Calculated properties

Within DFT (r2SCAN), BaPt2Sn2 (P4/nmm) is found to have a cell volume (Z = 2) of 242.8 Å³.

Cs2CdSe2 (Ibam) was studied in SevenNet-0+D3(BJ) (machine-learned potential), where its unit cell volume equals 765.1 Å³ and its number of atoms in the cell equals 20.

Within DFT (PBEsol), Tl3Cl2Br (P-6m2) is found to have a cell volume V of 194.7 Å³, a number of formula units Z of 1 and a volume per atom of 32.45 Å³.

Within PET-OMat-S (machine-learned potential), FePd3Ni3Al (P-4m2) is found to have a unit cell volume of 103.9 Å³ and a number of atoms in the cell of 8.

antifluorite Na2Se was studied in SevenNet-0 (machine-learned potential), where its unit-cell volume (Z = 4) equals 326.7 Å³ and its volume per atom equals 27.23 Å³.

Ca6NiGe (Amm2) was studied in DFT (r2SCAN), where its cell volume equals 511.0 Å³, its number of atoms in the cell equals 16 and its volume per atom equals 31.94 Å³.

Mn2Co (Fmmm) was studied in PET-OMat-S (machine-learned potential), where its volume of the unit cell equals 135.2 Å³ and its number of atoms in the cell equals 12.

LiB2C2 (Pnnm) was studied in DFT (r2SCAN), where its unit-cell volume (Z = 2) equals 89.60 Å³.

Within rSCAN, Pb2ZrTaO6 (R3m) is found to have a unit cell volume (hexagonal axes, 30 atoms) of 417.0 Å³.

Within DFT (r2SCAN), Fe3CoB4 (Pm) is found to have a cell volume V (Z = 1) of 63.76 Å³.

Within vdW-DF2, PbGeS2Se2 (C2/m) is found to have a volume of the unit cell of 317.5 Å³ and a number of atoms in the cell of 12.

Hf3Ta3Si4 (Amm2) was studied in DFT (r2SCAN), where its cell volume V (Z = 2) equals 333.2 Å³.

Within r2SCAN+D4, tetragonal Mo5Si3 (I4/mcm) is found to have a volume of the conventional unit cell of 451.5 Å³ and a number of atoms in the cell of 32.

SrZn2Sb2 (P-3m1) was studied in r2SCAN+rVV10, where its volume of the unit cell equals 133.9 Å³ and its number of atoms in the cell equals 5.

Ag2BiGaSe4 (I-4) was studied in DFT (r2SCAN), where its conventional cell volume (16 atoms) equals 452.8 Å³.

Within PET-OMat-S (machine-learned potential), In (Fm-3m) is found to have a volume of the conventional unit cell of 110.1 Å³ and a number of atoms in the cell of 4.